DFT results

With DFT (r2SCAN), we obtain for Y3RhAu2In3 (No. 189) a shear modulus of 41.1 GPa, an E of 108 GPa, a transverse contraction ratio of 0.32, a crystal density of 9.20 g/cm3, a B of 97.1 GPa and an AU of 0.75.
Calculations on the (001) facet of ZrIr (No. 62) with DFT (PBEsol) yield a surface formation energy of 1.96 J m-2.
Calculations on MgPtGa6 (No. 12) with DFT (r2SCAN) yield an average volume per atom of 18.4 Å³/atom.
With DFT (PBEsol), we obtain for ordered AlP0.5Sb0.5 (No. 156) a Hill-averaged shear modulus GH of 33.90 GPa, a Hill-averaged Young's modulus of 86.81 GPa, a single-crystal elastic constant C11 of 115.3 GPa, a single-crystal elastic constant C12 of 44.05 GPa and a single-crystal elastic constant C13 of 34.25 GPa.
Calculations on Ca5Ni17Ge8 (No. 38) with DFT (r2SCAN) yield a plasma frequency of 2.44 eV, a r.m.s. Fermi speed of 2.48 ×10⁵ m/s, a product of electrical resistivity ρ and carrier mean free path λ of 22.5 ×10⁻¹⁶ Ω m², a min. plasma freq. of 1.50 eV, a largest principal plasma frequency of 3.23 eV and a ρ × λ (best axis) of 12.9 ×10⁻¹⁶ Ω m².
Calculations on a lead atom occupying a bismuth lattice site (Pb_Bi) in Bi3Al5O12 (No. 230) with r2SCAN with HSE06 band edges yield a N_unpaired (q = +1) of 0.00, a N_unpaired (q = 0) of 1 and a N_unpaired (q = -1) of 0.00.
With r2SCAN+U, at the ground state's structure, we obtain for ordered Ba0.5Ca0.5Cl2 (No. 13) an estimated energy separation from the Ce³⁺ 5d state to the conduction band minimum of 2.47 eV.
Calculations on InZrSe2 (No. 12) with r2SCAN+rVV10 yield a NN Zr–Se separation of 2.69 Å and a NN In–Se separation of 3.13 Å.